DFT results

BaMn2O4(O2)2 (Fddd) / r²SCAN and HSE06 / electronic contribution to the dielectric constant: 4.31 / lattice contribution to the static dielectric constant: 6.99 / refractive index: 2.08 / birefringence Δn: 0.813 / reflectance in the transparent region below the gap: 0.122 / electronic polarizability α_e: 18.5 Å³ per formula unit
HfZrBi (I4/mmm) / AM05 / calculated VBM–CBM gap: 0.0 eV
intermetallic NbPt12Sn3 (P4/mmm) / r2SCAN / intensity reflection coefficient at 450 nm: 58 % / intensity reflection coefficient at 550 nm: 60 % / intensity reflection coefficient at 633 nm: 59 % / intensity reflection coefficient at 650 nm: 59 %
BaPd2Sn (Pmmn) / derived from VASP (r²SCAN) and from the RPA on formation and cohesion (on r²SCAN's orbitals) / ΔE_f(RPA) − ΔE_f(DFT): -0.025 eV/atom
iron gallium nitride (Fe3GaN) (R-3m) / r2SCAN / net magnetic moment μ: 0.0 μB per atom
zinc vanadium oxide (Zn4V2O9) (P21), vanadium interstitial / r²SCAN with HSE06 band edges (remark: further charges may be stable) / ZPL of the conduction-band-to-defect transition (initial charge state +4): 2.34 eV / d_FC (electron capture, initial charge state +4): 0.79 eV / PL peak position for radiative electron capture by the +4 charge state: 1.56 eV
sodium copper indium chloride (NaCuInCl6) (C2) / r²SCAN+rVV10 / Cu–Cl nearest-neighbor distance: 2.32 Å / In–Cl nearest-neighbor distance: 2.45 Å / Na–Cl nearest-neighbor distance: 2.75 Å
AgZn3(CO3)4 (C2), at 600 K / r2SCAN / lattice thermal conductivity: 1.4 W/(m K) / isotopically pure lattice thermal conductivity: 1.4 W/(m K) / lattice thermal conductivity κ_L for 100 nm grains: 1.3 W/(m K) / lattice component of thermal diffusivity: 0.41 mm²/s / volumetric heat capacity at constant volume: 3.40 MJ/(m³ K) / heat-capacity-weighted relative anharmonic linewidth (% of phonon frequency): 7.4
MgAl2SnO6 (R3) / r2SCAN / net magnetic moment μ: 0.0 μB per atom
intermetallic CaHfAu4 (P4/mmm) / r2SCAN / principal component of the electric field gradient at the calcium site: 0.13 ×10²¹ V/m² / Ca quadrupolar asymmetry parameter η_Q: 0.00 / magnitude of e²qQ/h at the Ca site: 0.124 MHz / highest Ca NQR frequency: 0.027 MHz / principal component of the electric field gradient at the hafnium site: -5.01 ×10²¹ V/m² / Hf quadrupolar asymmetry parameter η_Q: 0.00
Zr2Pt2GeSn (R3m), on the lattice of Ti2Pt2GeSn / r2SCAN / lowest optical phonon frequency at Γ (imaginary shown as negative): 89.81 cm-1 / direction-averaged optical dielectric constant: 14.85 / zero-frequency electronic refractive index (directional average): 3.853
TbPO4 (I41/amd) / r2SCAN / mean onsite force constant of the terbium atoms: 263 N/m / mean onsite force constant of the phosphorus atoms: 1008 N/m / mean onsite force constant of the oxygen atoms: 342 N/m